compound  symmetry  system  functional  lattice relaxation energy for hole capture by the -3 charge state [eV]  average vibrational quantum for hole capture by a center of charge -3 [meV]  lower-bound Huang-Rhys factor for capture of a hole by the defect with charge -3
AgNb₃O₈  Ibam  antisite silver on the niobium sublattice, 8j, frac. coords. 0.24 0.23 0  r2SCAN with HSE06 band edges  0.59  50  11.8